Calculated properties

DFT-r2SCAN gives Sm2Rh2Pb (P4/mbm) a ΔE_f of -0.74 eV/atom.
DFT-r2SCAN gives La4OsI5 (C2/m, no. 12) a ΔE_f of -1.39 eV/atom.
DFT-r2SCAN gives CaMgSi (P4/nmm, no. 129) a ΔE_f of -0.48 eV/atom.
DFT-HSE06 predicts that CaSiB2O6 (P1, no. 1) has a ΔE_f of -2.78 eV/atom.
r2SCAN+rVV10 gives Hg3InBr3Cl3 (R-3) a ΔE_f of -0.79 eV/atom.
r2SCANh gives CuFe(CO3)2 (P-1, no. 2) a ΔE_f of -1.39 eV/atom.
DFT-r2SCAN predicts that LuCo4Cd (F-43m) has a ΔE_f of -0.08 eV/atom.
DFT-r2SCAN gives HgIn (R-3m, no. 166) a ΔE_f of -0.02 eV/atom.
r2SCAN+rVV10 gives PbHg2S2Br2 (I2_12_12_1, no. 24) a ΔE_f of -0.55 eV/atom.
DFT-r2SCAN predicts that HfNi3Au2 (Pmn2_1, no. 31) has a ΔE_f of -0.36 eV/atom.
PBE+D3(BJ) predicts that LiAu5 (F-43m) (remark: doubtful: it includes the strain energy of another functional's geometry) has a ΔE_f of -0.08 eV/atom.
DFT-PBE gives PbCdSe2 (R-3m) a ΔE_f of -0.52 eV/atom.
SevenNet-l3i5 (machine-learned potential) gives WGeTa (I4mm, no. 107) a ΔE_f of -0.11 eV/atom.
r2SCAN+rVV10 predicts that RuAl2 (I4/mmm) has a ΔE_f of -0.73 eV/atom.
DFT-PBEsol predicts that La2PdCuGe6 (P4mm, no. 99) has a ΔE_f of -0.62 eV/atom.
DFT-r2SCAN gives CaNd8S9F8 (Amm2, no. 38) a ΔE_f of -3.25 eV/atom.
PET-OMAD-S (machine-learned potential) gives In3STe2 (P-3m1, no. 164) a ΔE_f of -0.33 eV/atom.
r2SCANh predicts that SrCa2PN (Pnma, no. 62) has a ΔE_f of -1.16 eV/atom.
DFT-r2SCAN predicts that CsCuHF5 (Ama2) has a ΔE_f of -2.04 eV/atom.
r2SCAN+U gives Li2CuMnBr6 (P1, no. 1) a ΔE_f of -1.16 eV/atom.
PBE+U predicts that Na2CuFeO4 (C2/m, no. 12) has a ΔE_f of -1.42 eV/atom.
DFT-r2SCAN predicts that Pb2Al2O5 (C2/c, no. 15) has a ΔE_f of -2.29 eV/atom.
DFT-r2SCAN gives TaReSi (P-62m, no. 189) a ΔE_f of -0.53 eV/atom.
r2SCAN+rVV10 predicts that Pt3Ni3GeSi2 (Pm, no. 6) (remark: doubtful: it includes the strain energy of another functional's geometry) has a ΔE_f of -0.53 eV/atom.